DFT results

- CsInVCl6 in P312, spins up-down-up-down: LDA net spin moment 0.00 μ_B/atom